Simulation summary

crystal & symmetry & experiment & theory & result \\
\hline
Zn4Cu7Ni & P-1, #2 & - & r²SCAN & energy above the convex hull 36 meV per atom; cohesive energy 3.22 eV atom⁻¹; D(E_F) 0.32 per eV per atom; unenhanced Sommerfeld coefficient γ 9.2 mJ/(mol K²); mass density 8.83 g/cm3 \\
ZrAgBa2Te5 & Cmc2_1, #36 & - & r2SCAN+rVV10 & energy above the convex hull 67 meV per atom; cohesive energy 4.16 eV atom⁻¹; D(E_F) 0.42 per eV per atom; unenhanced Sommerfeld coefficient γ 8.91 mJ/(mol K²); mass density 6.14 g/cm3; formation energy per atom including spin-orbit coupling -1.258 eV atom⁻¹ \\
TiMnCo2Pt2Al2 & P-4m2 & - & r²SCAN & energy above the convex hull 0.0 meV per atom; cohesive energy 5.28 eV atom⁻¹; D(E_F) 0.26 per eV per atom; unenhanced Sommerfeld coefficient γ 4.88 mJ/(mol K²); mass density 10.1 g/cm3; formation energy per atom including spin-orbit coupling -0.787 eV atom⁻¹ \\
Au2PtMn & P4/mmm, #123 & - & r²SCAN & energy above the convex hull 42 meV per atom; cohesive energy 4.28 eV atom⁻¹; D(E_F) 0.20 per eV per atom; unenhanced Sommerfeld coefficient γ 1.84 mJ/(mol K²); mass density 16.49 g/cm3; formation energy per atom including spin-orbit coupling -0.340 eV atom⁻¹ \\
V3Fe2Pt3 & Immm & - & r²SCAN & energy above the convex hull 77 meV per atom; cohesive energy 5.49 eV atom⁻¹; D(E_F) 0.66 per eV per atom; unenhanced Sommerfeld coefficient γ 12.48 mJ/(mol K²); mass density 12.66 g/cm3; formation energy per atom including spin-orbit coupling -0.433 eV atom⁻¹ \\
Al2PtCe & Cmcm, #63 & - & r²SCAN & energy above the convex hull 0.0 meV per atom; cohesive energy 5.18 eV atom⁻¹; D(E_F) 0.59 per eV per atom; unenhanced Sommerfeld coefficient γ 5.56 mJ/(mol K²); mass density 7.79 g/cm3; formation energy per atom including spin-orbit coupling -0.973 eV atom⁻¹ \\
Al11NiLa & C2/m, #12 & - & r²SCAN & energy above the convex hull 48 meV per atom; cohesive energy 3.93 eV atom⁻¹; D(E_F) 0.43 per eV per atom; unenhanced Sommerfeld coefficient γ 13.3 mJ/(mol K²); mass density 3.73 g/cm3 \\
MgPd6In8 & R-3 & - & r²SCAN & energy above the convex hull 0.0 meV per atom; cohesive energy 3.62 eV atom⁻¹; D(E_F) 0.27 per eV per atom; unenhanced Sommerfeld coefficient γ 9.6 mJ/(mol K²); mass density 8.86 g/cm3 \\
In3Ta2Ti4C3 & C2/c, #15 & - & r²SCAN & energy above the convex hull 0.0 meV per atom; cohesive energy 6.11 eV atom⁻¹; D(E_F) 0.43 per eV per atom; unenhanced Sommerfeld coefficient γ 12.0 mJ/(mol K²); mass density 8.51 g/cm3; formation energy per atom including spin-orbit coupling -0.716 eV atom⁻¹ \\
ordered Zr0.5Ti0.5In & P4/mmm, #123 & - & r²SCAN & energy above the convex hull 26 meV per atom; cohesive energy 4.13 eV atom⁻¹; D(E_F) 0.51 per eV per atom; unenhanced Sommerfeld coefficient γ 2.40 mJ/(mol K²); mass density 7.40 g/cm3 \\
AuLaGe & P6_3/mmc, #194 & - & r²SCAN & energy above the convex hull 0.0 meV per atom; cohesive energy 4.72 eV atom⁻¹; D(E_F) 0.26 per eV per atom; unenhanced Sommerfeld coefficient γ 1.86 mJ/(mol K²); mass density 9.41 g/cm3; formation energy per atom including spin-orbit coupling -0.995 eV atom⁻¹ \\
GaCo14Fe & Cmmm, #65 & - & r²SCAN & energy above the convex hull 14 meV per atom; cohesive energy 4.65 eV atom⁻¹; D(E_F) 0.77 per eV per atom; unenhanced Sommerfeld coefficient γ 29.0 mJ/(mol K²); mass density 8.84 g/cm3 \\
RhSi64 & P-43m & - & r²SCAN & energy above the convex hull 42 meV per atom; cohesive energy 4.66 eV atom⁻¹; D(E_F) 0.11 per eV per atom; unenhanced Sommerfeld coefficient γ 17.6 mJ/(mol K²); mass density 2.44 g/cm3 \\
shandite (Pb2Ni3S2) & - & density = 8.867 g/cm³ (shandite, β, 298 K, X-ray density) & r²SCAN & energy above the convex hull 4 meV per atom; cohesive energy 4.02 eV atom⁻¹; D(E_F) 0.46 per eV per atom; unenhanced Sommerfeld coefficient γ 7.56 mJ/(mol K²); mass density 8.73 g/cm3; formation energy per atom including spin-orbit coupling -0.346 eV atom⁻¹ \\
ZnPt2ScLa & I-4m2, #119 & - & r²SCAN & energy above the convex hull 45 meV per atom; cohesive energy 5.23 eV atom⁻¹; D(E_F) 0.75 per eV per atom; unenhanced Sommerfeld coefficient γ 8.85 mJ/(mol K²); mass density 10.19 g/cm3; formation energy per atom including spin-orbit coupling -1.056 eV atom⁻¹ \\
Rh2MgSrGe2 & P4mm, #99 & - & r²SCAN & energy above the convex hull 87 meV per atom; cohesive energy 4.35 eV atom⁻¹; D(E_F) 0.38 per eV per atom; unenhanced Sommerfeld coefficient γ 5.40 mJ/(mol K²); mass density 6.22 g/cm3 \\